Computed values

When Pt₇GaGe₂ in I4/mmm is calculated with DFT-r2SCAN, the distance to the convex hull is 28 meV per atom, the E_coh is 5.46 eV/atom, the density of states at the Fermi level is 0.41 per eV per atom, the bare Sommerfeld coefficient is 9.7 mJ/(mol K²), the D_calc is 16.49 g/cm3 and the formation energy per atom including spin-orbit coupling is -0.380 eV/atom.
When MoRu₄Ge₃ in I4/mmm is calculated with PBEsol+DMFT, the γ is 41.520 mJ/(mol K²).
We ran DFT-r2SCAN on FeCuZn2 in R-3m and found that its distance to the convex hull is 83 meV per atom, its E_coh is 2.88 eV/atom, its density of states at the Fermi level is 0.39 per eV per atom, its bare Sommerfeld coefficient is 3.64 mJ/(mol K²) and its D_calc is 8.22 g/cm3.
We ran DFT-r2SCAN on Cu₇ZnSi₂ in I4/mmm and found that its distance to the convex hull is 87 meV per atom, its E_coh is 3.81 eV/atom, its density of states at the Fermi level is 0.25 per eV per atom, its bare Sommerfeld coefficient is 6.0 mJ/(mol K²) and its D_calc is 7.22 g/cm3.
When Hf₂CN in R-3m is calculated with DFT-r2SCAN, the distance to the convex hull is 9 meV per atom, the E_coh is 7.84 eV/atom, the density of states at the Fermi level is 0.22 per eV per atom, the bare Sommerfeld coefficient is 2.08 mJ/(mol K²), the D_calc is 13.19 g/cm3 and the formation energy per atom including spin-orbit coupling is -1.555 eV/atom.
We ran r2SCAN+rVV10 on amorphous SnO₂-Al₂O₃ (molar ratio 88.3:11.7) (remark: a learned potential made the glass) and found that its vibrational contribution to the entropy at 300 K is 2.20 k_B per atom and its zero-point energy (ZPE) is 73.1 meV per atom.
We ran r2SCAN+rVV10 on amorphous Al35Si35K25Sr5 oxide (remark: a learned potential made the glass; the cells have voids) and found that its vibrational contribution to the entropy at 300 K is 2.19 k_B per atom and its zero-point energy (ZPE) is 86.4 meV per atom.
We ran DFT-r2SCAN on Sr₂Pd₂Pt in C2/c and found that its distance to the convex hull is 65 meV per atom, its E_coh is 4.19 eV/atom, its density of states at the Fermi level is 0.31 per eV per atom, its bare Sommerfeld coefficient is 3.65 mJ/(mol K²), its D_calc is 8.41 g/cm3 and its formation energy per atom including spin-orbit coupling is -0.673 eV/atom.